Ag$_2$ScCl$_7$ (silver scandium chloride) (P4/mmm, no. 123) was studied in r2SCAN+rVV10, where its density equals 3.17 g/cm³, its decomposition energy ΔE$_d$ (compound minus competing phases) equals 87 meV per atom, its cohesive energy of the solid equals 3.24 eV per atom and its DOS(E$_F$) equals 0.30 per eV per atom.
Within r2SCAN, TiWN3 (C2/m) is found to have a density of 9.26 g/cm³, a cohesive energy of the solid of 6.43 eV per atom and a DOS(E$_F$) of 0.17 per eV per atom.
Within PBEsol, ordered GaSb$_{0.5}$P$_{1.5}$ (P3m1, no. 156) is found to have a density of 4.335 g/cm³, a mean nearest-neighbor separation of 2.417 angstrom, an a-axis length of 3.828 angstrom, a c-axis lattice parameter of 21.38 angstrom and a mean distance between the antimony site and the 4 closest atoms of 2.711 angstrom.
Within r2SCAN, Co$_2$La$_2$P$_2$N (C2/m, no. 12) is found to have a density of 6.62 g/cm³.
Within r2SCAN+rVV10, amorphous Si$_{32.1}$Sr$_{7.5}$O$_{37.4}$N$_{22.9}$ (remark: a learned potential made the glass) is found to have a density of 3.08 g/cm³.
Within r2SCAN, amorphous Fe65Nb20B15 (remark: a learned potential made the glass) is found to have a density of 7.729 g/cm³, a mean coordination number (MCN) of 12.1, a mean bond distance of 2.580 angstrom and an energy of formation of 0.0646 eV per atom.
amorphous In$_{31}$Sn$_{5.9}$Zn$_{2.4}$O$_{60.7}$ was studied in r2SCAN+rVV10 (remark: a learned potential made the glass), where its density equals 6.895 g/cm³, its E equals 114.008 GPa, its mean cationic coordination number ⟨CN⟩ equals 5.685, its mean bond distance equals 2.147 angstrom and its energy of formation equals -1.772 eV per atom.
Within r2SCAN+U, CuNiO2 (Cmcm) is found to have a density of 6.61 g/cm³ and a decomposition energy ΔE$_d$ (compound minus competing phases) of 37 meV per atom.
the Ag-Zn-In compound Ag$_7$Zn$_2$In$_2$ (Imm2, no. 44) was studied in r2SCAN, where its density equals 9.30 g/cm³.
Within r2SCAN+rVV10, La$_8$Bi$_3$Sb$_3$ (lanthanum bismuth antimonide) (C2, no. 5) is found to have a density of 7.50 g/cm³.
Within r2SCAN+rVV10, PbSnSe$_3$ (lead tin selenide) (Pnma, no. 62) is found to have a density of 6.96 g/cm³, a decomposition energy ΔE$_d$ (compound minus competing phases) of 6 meV per atom and a cohesive energy of the solid of 3.46 eV per atom.
KGaAl<sub>2</sub>SnP<sub>4</sub> (P6<sub>3</sub>mc) was studied in r2SCAN+rVV10, where its density equals 3.26 g/cm³, its decomposition energy ΔE$_d$ (compound minus competing phases) equals 43 meV per atom and its cohesive energy of the solid equals 3.78 eV per atom.
the Fe-Al-Ni compound Fe$_3$AlNi$_2$ (P3m1, no. 156) was studied in r2SCAN, where its density equals 7.262 g/cm³, its mean nearest-neighbor separation equals 2.501 angstrom, its a-axis length equals 2.578 angstrom, its c-axis lattice parameter equals 12.39 angstrom and its mean distance between the iron site and the 12 closest atoms equals 2.590 angstrom.
La$_2$CuRuO$_6$ (lanthanum copper ruthenium oxide) (C2/m, no. 12) was studied in r2SCAN, where its density equals 7.15 g/cm³.
Within r2SCAN, V7O8 (I-42m) is found to have a density of 5.39 g/cm³, a decomposition energy ΔE$_d$ (compound minus competing phases) of 36 meV per atom, a cohesive energy of the solid of 6.07 eV per atom and a DOS(E$_F$) of 0.49 per eV per atom.
Within r2SCAN, InGaNAs (Pm) is found to have a density of 5.977 g/cm³, a mean nearest-neighbor separation of 2.171 angstrom, an a-axis length of 6.543 angstrom, a unit-cell parameter b of 3.698 angstrom, a c-axis lattice parameter of 6.683 angstrom and a conventional-cell β of 110.0 °.
Within r2SCAN, the Li-Co-Pt-Ga compound Li$_2$Co$_2$Pt$_5$Ga$_3$ (P4/nmm, no. 129) is found to have a density of 13.66 g/cm³, a cohesive energy of the solid of 4.74 eV per atom and a DOS(E$_F$) of 0.263 per eV per atom.
PbSnMgTe$_3$ (lead tin magnesium telluride) (Imm2, no. 44) was studied in r2SCAN, where its density equals 6.460 g/cm³, its mean nearest-neighbor separation equals 3.057 angstrom, its a-axis length equals 4.434 angstrom, its unit-cell parameter b equals 6.363 angstrom, its c-axis lattice parameter equals 13.36 angstrom and its mean distance between the magnesium site and the 6 closest atoms equals 3.059 angstrom.
Within r2SCAN+rVV10, MgBeTe$_2$ (magnesium beryllium telluride) (P4$_1$2$_1$2, no. 92) is found to have a density of 4.20 g/cm³, a decomposition energy ΔE$_d$ (compound minus competing phases) of 88 meV per atom and a cohesive energy of the solid of 3.33 eV per atom.
Within r2SCAN+rVV10, amorphous Ti$_{14.2}$Bi$_{11.1}$Nb$_{8.4}$O$_{66.2}$ (remark: a learned potential made the glass) is found to have a density of 5.966 g/cm³, an E of 80.435 GPa, a mean cationic coordination number ⟨CN⟩ of 5.743, a mean bond distance of 2.083 angstrom and an energy of formation of -2.643 eV per atom.
Within r2SCAN, LaGaZrO$_5$ (lanthanum gallium zirconium oxide) (C2/c, no. 15) is found to have a density of 5.63 g/cm³.
the V-Mo-Fe compound V$_6$MoFe (Cmmm, no. 65) was studied in r2SCAN, where its density equals 7.23 g/cm³.
Within r2SCAN, NdPt$_3$B (neodymium platinum boride) (P4mm, no. 99) is found to have a density of 14.99 g/cm³, a decomposition energy ΔE$_d$ (compound minus competing phases) of -42 meV per atom and a DOS(E$_F$) of 0.12 per eV per atom.
amorphous Zr$_{27.9}$Si$_{8.8}$O$_{43}$N$_{20.3}$ was studied in r2SCAN+rVV10 (remark: a learned potential made the glass), where its density equals 4.99 g/cm³.
Sc$_6$Sb$_5$Se (C2/m, no. 12) was studied in r2SCAN, where its density equals 5.39 g/cm³, its decomposition energy ΔE$_d$ (compound minus competing phases) equals 3 meV per atom, its cohesive energy of the solid equals 4.53 eV per atom and its DOS(E$_F$) equals 0.23 per eV per atom.
the Ni-Zn-Ga compound Ni$_6$ZnGa$_8$ (R-3, no. 148) was studied in r2SCAN, where its density equals 7.96 g/cm³, its decomposition energy ΔE$_d$ (compound minus competing phases) equals 1 meV per atom, its cohesive energy of the solid equals 3.86 eV per atom and its DOS(E$_F$) equals 0.27 per eV per atom.
Within r2SCAN+rVV10, amorphous Nb$_{12.2}$Ti$_{10.6}$Hf$_{8.5}$O$_{68.7}$ (remark: a learned potential made the glass) is found to have a density of 5.479 g/cm³, an E of 100.955 GPa, a mean cationic coordination number ⟨CN⟩ of 5.768, a mean bond distance of 1.998 angstrom and an energy of formation of -3.212 eV per atom.
amorphous Si48Al32B20 oxide was studied in r2SCAN+rVV10 (remark: a learned potential made the glass), where its density equals 2.329 g/cm³, its E equals 71.7 GPa, its mean cationic coordination number ⟨CN⟩ equals 3.87, its mean bond distance equals 1.631 angstrom and its energy of formation equals -2.92 eV per atom.
Within r2SCAN, ordered InAl<sub>0.5</sub>Ga<sub>0.5</sub>BSb<sub>3</sub> (P1) is found to have a density of 5.571 g/cm³, a mean nearest-neighbor separation of 2.452 angstrom, an a-axis length of 7.324 angstrom, a unit-cell parameter b of 7.327 angstrom, a c-axis lattice parameter of 7.378 angstrom and an average Sb-site bond length (first coordination sphere) of 2.488 angstrom.
Within r2SCAN+rVV10, amorphous Sn$_{19.7}$In$_{9.1}$Mg$_{9.1}$O$_{62.1}$ (remark: a learned potential made the glass) is found to have a density of 6.065 g/cm³, an E of 121.806 GPa, a mean cationic coordination number ⟨CN⟩ of 5.637, a mean bond distance of 2.084 angstrom and an energy of formation of -1.972 eV per atom.
amorphous GeSbSe (atomic ratio Ge:Sb:Se = 14:20:66) was studied in r2SCAN+rVV10 (remark: a learned potential made the glass), where its density equals 4.69 g/cm³.
diphosphorus pentasulfide (P31m, no. 157) was studied in r2SCAN+rVV10, where its density equals 2.01 g/cm³, its decomposition energy ΔE$_d$ (compound minus competing phases) equals 62 meV per atom and its cohesive energy of the solid equals 3.36 eV per atom. As measured, P2S5 (P2S5, P-1) has a density of 2.09 g/cm³.